Simulation summary

RbKPtTe₂ (Imm2), temperature: 300, bands: hse06, carriers: holes, doping: 19
functional: AMSET (r²SCAN's bands fitted to HSE06's, with spin-orbit coupling)
μ_h (AMSET, 300 K, second-best axis): 11 cm²/Vs
fraction of hole scattering due to polar phonons in the pure crystal at 300 K: 98 %
inverse hole lifetime due to polar phonons in the impurity-free crystal at 300 K: 135.3 per ps
AMSET-predicted p-type electrical conductivity at a carrier density of 10¹⁹ cm⁻³ and T = 300 K: 52 S/cm
AMSET thermopower at 300 K for 10¹⁹ cm⁻³ hole doping: 318 μV/K
peak thermoelectric power factor (PF) for holes along the most favorable axis calculated with AMSET at 300 K: 28.3 μW/(cm K²)